Simulation summary

When F-43m AlAs(110) on R-3m RbLaO2(10-14) is calculated with r2SCAN+rVV10, the work of separation is 0.74 J/m², the shortest distance across is 1.74 Å and the interface dipole is 2.14 eV.

We ran r2SCAN with HSE06 band edges on Cl replacing O in AlO4V in C2/m, #12 (site multiplicity 4, Wyckoff letter i, coordinates 0.14, 0, 0.01) (remark: further charges may be stable) and found that its transition level above valence band (+1/0) is 2.56 eV and its transition level below conduction band (+1/0) is 1.31 eV.

When In5Sb in Amm2, #38 is calculated with r2SCAN, the states at the Fermi level per eV per atom of its element (In 5s) is 0.11, the states at the Fermi level per eV per atom of its element (In 5p) is 0.24, the states at the Fermi level per eV per atom of its element (Sb 5s) is 0.038 and the states at the Fermi level per eV per atom of its element (Sb 5p) is 0.37.

We ran r2SCAN on CsFeH7Mg in C2, #5 and found that its formation energy is -0.20 eV per atom.

When La3Pt4Sn4 in Immm, #71 is calculated with r2SCAN, the reflectance (450 nm) is 49 %, the reflectance (550 nm) is 49 %, the reflectance (633 nm) is 53 % and the reflectance (650 nm) is 53 %.

We ran r2SCAN on HfSiC2 in Pmc21 (-2.4% biaxial strain in the (001) plane) and found that its volume is 12.5 Å³ per atom.

When Ba3ZrNb2O9 in P-3m1 is calculated with r2SCAN, the mean on site force constant (Ba) is 93 N/m, the mean on site force constant (Zr) is 319 N/m, the mean on site force constant (Nb) is 370 N/m and the mean on site force constant (O) is 153 N/m.

When Mg3MoP4 in Pmn21, #31 is calculated with PBEsol, the computed smallest direct gap is 0.861 eV.

We ran r2SCAN on CaMnOS in Pnma, #62 and found that its electron density of states mass is 1.8 m_e, its effective density of conduction states at 300 K is 5.9e+19 per cm³, its distance to the next conduction band of its spin is 0.00 eV, its hole mass is 3.5 m_e, its hole density of states mass is 7.4 m_e and its effective density of valence states at 300 K is 5.1e+20 per cm³.

When VFe2 in I4/mmm is calculated with r2SCAN, the unscreened plasma energy of free electrons is 4.58 eV, the least unscreened plasma energy over polarisations is 4.17 eV, the lowest plasmon is 7.01 eV, the sunlight absorbed by an opaque piece is 44 %, the daylight through a 10 nm film is 20 % and the width of hyperbolic range is 0.00 eV.

We ran r2SCAN on BrCaCl5MgTl2 in P1, #1 (at 1 gigapascals) (remark: doubtful) and found that its lowest optical phonon at the zone centre (negative if imaginary) is 26.10 cm⁻¹, its mean electronic relative permittivity is 3.524 and its long-wavelength refractive index (mean over directions) is 1.877.

When Cu3Ge in Imm2, #44 is calculated with r2SCAN, the field gradient Vzz (Ge) is 5.68 ×10²¹ V/m², the field gradient's asymmetry (Ge) is 0.69, the quadrupole coupling size (Ge) is 26.9 MHz and the highest NQR line (Ge) is 4.31 MHz.

When AgF6KRh in P312, #149 is calculated with HSE06, the computed least direct gap is 1.43 eV.

We ran r2SCAN+U on Cl4Cs2F2Pu in C2/m, #12 and found that its computed least direct gap is 2.07 eV and its computed band gap with spin-orbit coupling is 1.90 eV.

When WC-type MoP (at a temperature of 300 K) is calculated with r2SCAN, the median free path (heat carriers) is 99 nm, the median speed (heat carriers) is 4.0 km/s and the median lifetime (heat carriers) is 26 ps.

When AuMgSi2Sr in I-4m2, #119 is calculated with PBEsol, the lowest optical phonon at the zone centre (negative if imaginary) is 86.82 cm⁻¹, the resistivity from phonons at 300 K (in the basal plane) is 12.35 μΩ cm, the resistivity from phonons at 300 K (along c) is 14.00 μΩ cm, the electron-phonon coupling constant λ is 0.238 and the electrons' mean free path at 300 K is 16.26 nm.

We ran r2SCAN on N4NbSc3 in Cmmm, #65 and found that its shear modulus is 182 GPa, its Young's modulus is 436 GPa, its Poisson ratio is 0.20, its density is 5.33 g/cm³, its hydrostatic bulk modulus is 243 GPa and its universal anisotropy index is 0.01.

When Y4Ni3Rh in Pmm2 is calculated with r2SCAN, the interband ε2 (3 eV) is 12 and the interband ε2 (5 eV) is 5.2.

We ran r2SCAN on a neutral Ba monovacancy in Al2Ba in Fd-3m, #227 (Ba-rich growth conditions) and found that its unrelaxed formation energy is 2.33 eV.

When MnHf3Se7 in R-3 is calculated with r2SCAN+rVV10, the bulk modulus is 44 GPa.

When O6PbSnTi2 in R3m, #160 is calculated with PBEsol, the static dielectric constant is 133.6.

We ran G0W0 and the Wannier-Mott model, for the lowest exciton, which may be dark or indirect on RuIn3 in P42/mnm (on the r2SCAN structure) (remark: estimated for the indirect exciton, with the direct one at 0.89 eV, and with the binding by the Wannier–Mott model) and found that its computed optical gap is 0.48 eV.

When GdFeO3-type BiMnO3 is calculated with r2SCAN+U, the rms displacement along one axis at 298 K (Bi) is 0.087 Å, the rms displacement along one axis at 298 K (Mn) is 0.068 Å and the rms displacement along one axis at 298 K (O) is 0.094 Å.

When NpO8Pa2Pb in I-4m2, #119 is calculated with r2SCAN, the sizes of spin moments (with spin-orbit coupling, Np) is 2.53 μB and the net spin moment (with spin-orbit coupling) is 2.86 μB per formula unit.

We ran PBEsol on NbCu in P4/mmm and found that its formation energy is 0.07 eV per atom.

We ran r2SCAN on a (10-14)-oriented surface of Au3F12La in R-3c, #167 (terminated by F (out of AuF2), with F, AuF (out of AuF2) and F beneath) and found that its filled surface states above valence top is 0.36 eV, its empty surface states below conduction bottom is 0.22 eV and its tensile surface stress averaged over directions is 0.3 N/m.

When Rb2S4SrZn2 in C2/m, #12 is calculated with r2SCAN+rVV10, the electron density of states mass is 0.31 m_e, the effective density of conduction states at 300 K is 4.3e+18 per cm³, the distance to the next conduction band is 0.49 eV, the hole mass is 1.2 m_e, the hole density of states mass is 2.8 m_e and the effective density of valence states at 300 K is 1.2e+20 per cm³.

We ran r2SCAN+rVV10 on MgPtTe2 in Immm, #71 and found that its interband ε2 (0.5 eV) is 0.00, its interband ε2 (0.75 eV) is 0.03, its interband ε2 (1 eV) is 0.07, its interband ε2 (1.25 eV) is 0.70, its interband ε2 (1.5 eV) is 2.7 and its interband ε2 (2 eV) is 22.

When CuGeO6Te in C2/c, #15 is calculated with r2SCAN+U, the Curie Weiss temperature is -8.4 K.

We ran HSE06 on a random alloy of Cu2ZnGe0.75Sn0.25S4 in I-42m and found that its computed gap bowing is 0.11 eV.

When S replacing Cl in tetragonal BiClO in P4/nmm, #129 (at the allowed chemical potentials that minimize its formation energy) is calculated with r2SCAN+rVV10 with HSE06 band edges (remark: further charges may be stable), the formation energy with Fermi level at valence band top (charge 0) is 1.46 eV and the formation energy with Fermi level at valence band top (charge -1) is 2.76 eV.

We ran r2SCAN on a (001)-oriented surface of HgO7P2Pd in C2/c, #15 and found that its surface energy is 0.57 J/m².